Simulation summary

At the r²SCAN+rVV10 level, amorphous Si0.14As0.11Te0.75 (remark: a learned potential made the glass) shows a material density of 5.088 g/cm3, an E of 18.402 GPa, a mean coordination number ⟨r⟩ of 2.454, an average distance between bonded atoms of 2.646 angstrom and an energy of formation of 0.070 eV atom⁻¹.
According to hybrid DFT (HSE06), BaCrTeO6 (C2) has a ΔE_f of -1.89 eV atom⁻¹.
According to DFT (r2SCAN), Ag2InSn (P4/mmm) has a plasma energy ħω_p of 8.44 eV, a root-mean-square Fermi velocity of 13.4 ×10⁵ m/s, a bulk resistivity × electron mean free path of 9.53 ×10⁻¹⁶ Ω m², a minimum unscreened plasma frequency of 7.89 eV, a largest principal plasma frequency of 8.70 eV and a ρ × λ (best axis) of 8.94 ×10⁻¹⁶ Ω m².
At the DFT (r2SCAN) level, Bi2ReO6 (Aea2) shows a Fermi-level DOS including spin-orbit effects of 0.29 per eV per atom.
According to HSE06 with spin–orbit coupling, electrons in AgCu2TaSe4 (P-42m) has a Seebeck coefficient S at T = 600 K and doping concentration 1e+18 cm⁻³ of -651 μV/K, a Seebeck coefficient S at T = 600 K and doping concentration 1e+19 cm⁻³ of -454 μV/K, a Seebeck coefficient S at T = 600 K and doping concentration 1e+20 cm⁻³ of -267 μV/K and a Seebeck coefficient S at T = 600 K and doping concentration 1e+21 cm⁻³ of -115 μV/K.
At the r²SCAN with spin–orbit coupling level, NiPdPtCu (I-4m2) shows a Ni orbital magnetic moment (spin quantization axis along c) of 0.076 μ_B, a Pt orbital magnetic moment (spin quantization axis along c) of 0.090 μ_B and a Cu orbital magnetic moment (spin quantization axis along c) of -0.003 μ_B.
Measurements on TeI (P-1) find an optical gap of 1.0 eV (α, powder, diffuse reflectance). At the hybrid DFT (HSE06) level, α-TeI (P-1) shows a theoretical band gap of 1.43 eV.
According to DFT (r2SCAN), the RhPdP (201) surface (Pnma) has a work function of 4.84 eV.
According to GFN1-xTB (tight binding), ordered AlP0.5As0.5 (R-3m) ((0001) biaxial strain, ε = +0.8%) has an average volume per atom of 17.0 Å³/atom.
At the DFT (r2SCAN) level, PtAu2Sn2Ge2 (C2/m) shows a mean net atomic charge of Pt from Bader analysis of -1.02 e, a mean net atomic charge of Au from Bader analysis of -0.65 e, a mean net atomic charge of Sn from Bader analysis of 0.81 e and a mean net atomic charge of Ge from Bader analysis of 0.35 e.
At the r²SCAN+rVV10 with HSE06 band edges level, the Sb self-interstitial in diantimony trisulfide (Sb2S3) (C2/m) (under the most favorable growth conditions for the defect) (remark: further charges may be stable) shows a formation energy at the VBM for charge state +3 of -1.28 eV and a formation energy at the VBM for charge state +1 of 0.73 eV.
At the r²SCAN+U+rVV10 level, NaMo6Cl13 (P-1) shows an average Bader volume per Na atom of 9.6 Å3, an average Bader volume per Mo atom of 13.1 Å3 and an average Bader volume per Cl atom of 29.0 Å3.